DFT results

According to HSE06+D3(BJ), Hf2SnSe4Te2 (No. 156) has an electronic DOS in a window of about ±0.4 eV centered on the Fermi energy of 0.112 states/eV per atom.

According to r2SCAN + spin-orbit coupling, Ba11P10 (No. 71) has a VB spin splitting of 0.00 meV, a spin-splitting parameter α of the valence band of 0.00 eV Å, a conduction-band spin splitting Δ_c of 0.00 meV and a spin-splitting coefficient α_CB of 0.00 eV Å.

At the r²SCAN level, Na5Sm4Si4O16F (No. 82) (remark: signs depend on the cell's orientation) shows an e14 coefficient of -0.05 C m⁻², an e15 coefficient of -0.02 C m⁻², an e31 coefficient of -0.15 C m⁻² and an e36 coefficient of -0.25 C m⁻².

According to HSE, a chemically disordered alloy of Hg0.257Zn0.743Te (No. 216) has a calculated energy band gap of 1.58 eV.